DFT results

Calculations on rhombohedral MgMnW3N5 (R3m, #160) with r2SCAN meta-GGA yield a conventional cell volume (hexagonal axes, Z = 3) of 299.4 Å³.

Calculations on trigonal Sc3Al2BN6 (P3m1, #156) with DFT (PBE) yield a unit cell volume (Z = 1) of 143.2 Å³ and a volume per atom of 11.94 Å³.

Calculations on orthorhombic elemental iodine (Cmce, #64) with vdW-DF3-opt2 yield a cell volume V (8 atoms) of 315.5 Å³.

Calculations on monoclinic Ge5SiN8 (Pm, #6) with PET-OMAD-S (machine-learned potential) yield a volume of the unit cell of 168.5 Å³ and a number of formula units Z of 1.

With DFT (PBEsol), we obtain for BaCdO2 (P4/mmm) a unit cell volume (4 atoms) of 68.24 Å³.

Calculations on CaTi2Ta4N10 (Cm) with r2SCAN meta-GGA yield a unit cell volume of 411.4 Å³ and a number of formula units Z of 2.

With r2SCAN meta-GGA, we obtain for CsNa2Zn3As3 (P63/mcm) a volume of the conventional unit cell of 466.2 Å³, a number of atoms in the cell of 18 and a volume per atom of 25.90 Å³.

Calculations on tetragonal Sc4AlN5 (I4/mmm, #139) with SevenNet-l3i5+D3(BJ) (machine-learned potential) yield a unit cell volume of 214.4 Å³, a number of formula units Z of 2 and a volume per atom of 10.72 Å³.

With r2SCAN meta-GGA, we obtain for cubic InAlO3 (Pm-3m, #221) a unit cell volume of 49.29 Å³, a number of formula units Z of 1 and a volume per atom of 9.858 Å³.

With r2SCAN meta-GGA, we obtain for hexagonal Ba2SrSi6 (P6/mmm, #191) a cell volume of 219.6 Å³, a number of formula units Z of 1 and a volume per atom of 24.40 Å³.

Calculations on Ca5TeSe4 (R-3m) with r2SCAN+rVV10 yield a unit-cell volume (hexagonal axes) of 808.2 Å³ and a number of atoms in the cell of 30.

With DFT (PBEsol), we obtain for Ba2RhPdSn4 (Amm2) a volume of the conventional unit cell (16 atoms) of 421.2 Å³ and a volume per atom of 26.33 Å³.

With r2SCAN+U, we obtain for Rb2MnF5 (I4mm) a unit cell volume (Z = 2) of 307.4 Å³ and a volume per atom of 19.21 Å³.

Calculations on rhombohedral Mg2P2Se6 (R-3, #148) with HSE06+D3 yield a cell volume V (hexagonal axes, Z = 3) of 672.9 Å³ and a volume per atom of 22.43 Å³.

Calculations on monoclinic perovskite bismuth manganese trioxide (C2/c, #15) with r2SCAN+rVV10 yield a cell volume of 480.4 Å³ and a number of atoms in the cell of 40.

Calculations on tetragonal NiPd4In5 (P4/mmm, #123) with r2SCAN meta-GGA yield a unit cell volume of 169.7 Å³, a number of atoms in the cell of 10 and a volume per atom of 16.97 Å³.

With r2SCAN meta-GGA, we obtain for Ca2YRh9 (R-3m) a conventional cell volume (hexagonal axes) of 617.4 Å³, a number of atoms in the cell of 36 and a volume per atom of 17.15 Å³.

Calculations on hexagonal CuSc2PbO6 (P-6m2, #187) with MACE-MPA-0 (machine-learned potential) yield a unit-cell volume (10 atoms) of 128.4 Å³.

With MS1, we obtain for tetragonal TaCuGe2 (P4/mmm, #123) a volume of the unit cell (4 atoms) of 59.75 Å³.

With DFT (PBEsol), we obtain for orthorhombic Ti2Ru2CN (Imm2, #44) a unit cell volume (Z = 2) of 139.2 Å³ and a volume per atom of 11.60 Å³.

With r2SCAN+D3(BJ), we obtain for orthorhombic C2HCl5 (Pnma, #62) a cell volume (32 atoms) of 678.4 Å³.

Calculations on trigonal ZnZrS2Cl2 (P-3m1, #164) with r2SCAN+D4 yield a unit cell volume (Z = 1) of 134.5 Å³.

With PET-OMAD-S (machine-learned potential), we obtain for monoclinic Cu4Sn2SeSTe4 (Cm, #8) a volume of the conventional unit cell of 616.7 Å³ and a number of atoms in the cell of 24.

With DFT (PBEsol), we obtain for Cs3Br2Cl (Cmcm) a conventional cell volume of 1068 Å³ and a number of formula units Z of 4.

With PBE+U, we obtain for monoclinic K2Ti6V2O17 (C2/m, #12) a unit cell volume of 731.2 Å³ and a number of formula units Z of 2.

With r2SCAN meta-GGA, we obtain for cubic KLi2Sb (Fm-3m, #225) a volume of the unit cell of 373.6 Å³ and a number of atoms in the cell of 16.

Calculations on BaGa3Al4 (P4/mmm) with r2SCAN meta-GGA yield a unit-cell volume (Z = 1) of 168.1 Å³.

Calculations on Ag3V4O12 (C2/m) with r2SCAN meta-GGA yield a volume of the conventional unit cell (38 atoms) of 489.4 Å³ and a volume per atom of 12.88 Å³.

With PET-OMat-S (machine-learned potential), we obtain for orthorhombic ScNbSn4 (F222, #22) a cell volume V (Z = 4) of 537.5 Å³.

Calculations on rhombohedral Sc3In3UTe8 (R-3m, #166) with r2SCAN+rVV10 yield a unit cell volume (hexagonal axes) of 1437 Å³ and a number of atoms in the cell of 45.

With PBEsol+U, we obtain for monoclinic bismuth vanadium tetraoxide (BiVO4) (C2, #5) a conventional cell volume (Z = 2) of 179.5 Å³.

With r2SCAN meta-GGA, we obtain for cubic MoPtSi (F-43m, #216) a volume of the conventional unit cell of 204.9 Å³, a number of formula units Z of 4 and a volume per atom of 17.08 Å³.